Calculated properties

Q: What does MACE-MPA-0 (machine-learned potential) give for Cd$_2$Mg$_3$Se$_3$Te$_2$ (R3m, rhombohedral)?
A: The conventional cell volume (hexagonal axes) is 933.7 Å³, the number of formula units Z is 3 and the volume per atom is 31.12 Å³.

Q: What does rev-vdW-DF2 give for HfTi$_2$Se$_6$ (P-31c, trigonal)?
A: The cell volume is 405.9 Å³, the number of atoms in the cell is 18 and the volume per atom is 22.55 Å³.